Calculated properties

intermetallic NiAl₅ (space group No. 123); r2SCAN; volume 14.6 Å³/atom
Ba5Se2S2Te (space group Immm); PBEsol; volume 35.1 Å³/atom
AgCuGaS₄Zn (space group No. 82); r²SCAN+rVV10; volume 19.6 Å³/atom
magnesium tantalum oxide MgTa₂O₄ (space group No. 60), non-spin-polarized; r2SCAN; volume 11.1 Å³/atom